{"formula": "hexagonal ReVS2Se2", "sg": "P-6m2", "xc": "PBE+D3(BJ)", "remark": "another spin order may be lower", "total spin moment per formula unit [μB]": 1.08}
{"formula": "orthorhombic Mn3FeO4", "sg": "P222", "xc": "r²SCAN+U", "remark": "the magnetic order is undecided", "total spin moment per formula unit [μB]": 1.00}
{"formula": "tetragonal Fe7Co3PdNi3", "sg": "P4mm", "xc": "BEEF-vdW", "remark": "another spin order may be lower", "total spin moment per formula unit [μB]": 25.62}
{"formula": "triclinic bismuth orthoniobate", "sg": "P-1", "xc": "DFT-HSE06", "total spin moment per formula unit [μB]": 0.00}